Simulation summary

r2SCAN+rVV10 predicts that Cs2ZrI4Br2 (C2/m) has an effective mass of electrons along the crystallographic b axis of 0.74 m_0, an effective electron mass at 26° to the [10−1] direction of 11 m_0 and an effective electron mass at 11° to the [101] direction of 32 m_0. r2SCAN gives rhombohedral La2OSeF2 (#166) an ab-plane effective electron mass of 1.1 m_0. r2SCAN+rVV10 gives C8H8N2Br2 (C2/m) an electron mass 3° off the c-axis of 0.53 m_0, an electron eff. mass (3° off the (100) normal) of 5.8 m_0 and an effective mass of electrons along the crystallographic b axis of 10 m_0. r2SCAN+rVV10 gives tetragonal InKCl2 (#123) an ab-plane effective electron mass of 0.26 m_0 and an effective mass of electrons along the crystallographic c axis of 1.4 m_0. r2SCAN predicts that orthorhombic Sn3B3O7F (#33) has an effective mass of electrons along the crystallographic b axis of 1.6 m_0, an effective mass of electrons along the crystallographic c axis of 2.2 m_0 and an effective mass of electrons along the crystallographic a axis of 2.9 m_0. r2SCAN+rVV10 predicts that triclinic C11H9NO2 (#2) has an effective electron mass at 29° to the [1−11] direction of 2.8 m_0, an electron effective mass at 17° from the normal to the ac plane of 5.1 m_0 and an effective electron mass at 11° to the [10−1] direction of 9.2 m_0. r2SCAN gives orthorhombic ordered Cs0.75K0.25F (#65) an effective mass of electrons along the crystallographic c axis of 0.48 m_0, an effective mass of electrons along the crystallographic b axis of 0.51 m_0 and an effective mass of electrons along the crystallographic a axis of 0.52 m_0. r2SCAN+U gives triclinic FeSr2SbO6 (#2) an effective electron mass along a direction 8° from [010] of 1.8 m_0, an electron mass 8° off the c-axis of 1.9 m_0 and an electron eff. mass (3° off the (100) normal) of 5.1 m_0.